First-principles data

Q: What does r2SCAN+rVV10 give for Al1 Sb3 Sr3 (space group Cmce, orthorhombic) (at 300 K)?
A: The force from third-order IFCs as % of that from second-order IFCs at classical thermal displacements is 20, the four-phonon percentage of the total scattering rate of heat-carrying phonons is 7 and the coherences' conductivity κ<sub>C</sub> as a percentage of total lattice thermal conductivity is 11.

Q: What does DFT-r2SCAN give for TiAuAl (space group F-43m) (at 300 K)?
A: The force from third-order IFCs as % of that from second-order IFCs at classical thermal displacements is 15, the four-phonon percentage of the total scattering rate of heat-carrying phonons is 4 and the coherences' conductivity κ<sub>C</sub> as a percentage of total lattice thermal conductivity is 1.

Q: What does r2SCAN+rVV10 give for Mg2Al2Te2S3 (space group P-3m1) (at 300 K)?
A: The force from third-order IFCs as % of that from second-order IFCs at classical thermal displacements is 19, the four-phonon percentage of the total scattering rate of heat-carrying phonons is 9 and the coherences' conductivity κ<sub>C</sub> as a percentage of total lattice thermal conductivity is 5.

Task: estimate the DFT-r2SCAN result for CaTiSiO<sub>5</sub> (calcium titanium silicate) (space group C2/c, monoclinic) (at 300 K).
Answer: force from third-order IFCs as % of that from second-order IFCs at classical thermal displacements 13, four-phonon percentage of the total scattering rate of heat-carrying phonons 14 and coherences' conductivity κ<sub>C</sub> as a percentage of total lattice thermal conductivity 24

Q: What does r2SCAN+rVV10 give for As2 Ba4 S1 (space group I-42d, tetragonal) (at 300 K)?
A: The force from third-order IFCs as % of that from second-order IFCs at classical thermal displacements is 19, the four-phonon percentage of the total scattering rate of heat-carrying phonons is 10 and the coherences' conductivity κ<sub>C</sub> as a percentage of total lattice thermal conductivity is 18.

Q: What does r2SCAN+rVV10 give for Ga1 S3 Te1 (space group P2<sub>1</sub>/c, monoclinic) (at 300 K)?
A: The force from third-order IFCs as % of that from second-order IFCs at classical thermal displacements is 18, the four-phonon percentage of the total scattering rate of heat-carrying phonons is 9 and the coherences' conductivity κ<sub>C</sub> as a percentage of total lattice thermal conductivity is 14.

Q: What does DFT-r2SCAN give for O6 Sr1 Te1 V1 (space group P-31c, trigonal) (at 300 K)?
A: The force from third-order IFCs as % of that from second-order IFCs at classical thermal displacements is 15, the four-phonon percentage of the total scattering rate of heat-carrying phonons is 4 and the coherences' conductivity κ<sub>C</sub> as a percentage of total lattice thermal conductivity is 11.

Task: estimate the DFT-r2SCAN result for C11b tungsten disilicide (at 600 K).
Answer: force from third-order IFCs as % of that from second-order IFCs at classical thermal displacements 16, four-phonon percentage of the total scattering rate of heat-carrying phonons 6 and coherences' conductivity κ<sub>C</sub> as a percentage of total lattice thermal conductivity 1